Simulation summary

crystal & symmetry & case & method & remark & result & experiment \\
\hline
Co2O(PO4) & C2/c & - & HSE & - & calculated VBM–CBM gap 2.03 eV & - \\
monoclinic Co₃V₄Zr₂C₃ & C2/c & - & r²SCAN & - & ħω_p 1.43 eV; Fermi-surface rms average of v_F 1.51 ×10⁵ m/s; product of electrical resistivity ρ and carrier mean free path λ 38.4 ×10⁻¹⁶ Ω m²; plasma frequency along the direction where it is lowest 1.13 eV; highest plasma frequency ω_p in any direction 1.68 eV; resistivity–mean free path product along the best axis 28.5 ×10⁻¹⁶ Ω m² & - \\
Al2Tl2TeSe3 & P3m1 & - & GGA-PBEsol & - & lowest zone-center optical phonon frequency (negative if imaginary) 32.28 1/cm & - \\
tetragonal U₂SrCs₂O₇ & I4/mmm & - & r²SCAN+U & - & largest on-site spin moment (sphere-integrated) 0.85 μ_B & - \\
monoclinic NbOClBr₂ & C2 & uniaxial ε_[100] = -2.4%, ε_⊥ = 0 & rVV10 & - & lowest zone-center optical phonon frequency (negative if imaginary) 42.73 1/cm & - \\
tetragonal Mn₁₂La & I-4m2 & - & r²SCAN & - & heat of formation 0.01 eV per atom & - \\
orthorhombic Al₅Co₆Fe & Cmmm & - & r²SCAN & - & logarithmic volume derivative of the magnetic moment 1.44; bulk modulus 180 GPa & - \\
Ru₂Si/AlSb(110) interface & - & - & r²SCAN with HSE06 band edges & this method failed a lab check: a barrier's change between two contacts on one III–V crystal; this method failed a lab check: a barrier's change between two nitrides or other such compounds on Si or Ge & n-type Schottky barrier 0.96 eV; p-type Schottky barrier 0.62 eV & - \\
tetragonal Ca₃AsIBr₂ & P4/mmm & - & MS2 & - & volume 31.5 Å3/atom & - \\
hexagonal ordered Si₀.₅Ge₀.₅ & P-6m2 & +0.75% biaxial strain parallel to (10-10) & HSE & - & lowest zone-center optical phonon frequency (negative if imaginary) 67.82 1/cm & - \\
tetragonal In₄Pd₂Rh & I4/mmm & - & r²SCAN & - & real part of the dielectric constant at a wavelength of 633 nm 0.00; imaginary part of the dielectric function at 633 nm 8.7 & - \\
tetragonal Rh₂UGe₂ & I4/mmm & - & r²SCAN & - & calculated VBM–CBM gap 0.00 eV & Rh2UGe2 (phase not stated): band gap 0 eV (a metal, no gap) \\
TlPbSbBr6 & P-31c & - & r²SCAN+rVV10 & - & E_hull 52 meV atom⁻¹; cohesive energy 2.73 eV per atom; mass density 5.04 g cm⁻³; formation energy with SOC -0.766 eV per atom & - \\
Cr5Al & Cmmm & - & r²SCAN & - & interband contribution to ε_2 at 0.5 eV 7.5; interband contribution to ε_2 at 0.75 eV 16; interband contribution to ε_2 at 1 eV 25; interband contribution to ε_2 at 1.25 eV 27; interband contribution to ε_2 at 1.5 eV 33; interband contribution to ε_2 at 2 eV 24 & - \\
monoclinic ordered In₀.₂₅Al₀.₅Ga₀.₂₅As₀.₅Sb₀.₅ & Pm & +0.75% biaxial strain parallel to (010) & r²SCAN & - & lowest zone-center optical phonon frequency (negative if imaginary) 45.21 1/cm & - \\
tetragonal AgPd₃Y₂Si₄ & P-4m2 & - & r²SCAN & - & interband contribution to ε_2 at 0.5 eV 31; interband contribution to ε_2 at 0.75 eV 30; interband contribution to ε_2 at 1 eV 24; interband contribution to ε_2 at 1.25 eV 24; interband contribution to ε_2 at 1.5 eV 16; interband contribution to ε_2 at 2 eV 13 & - \\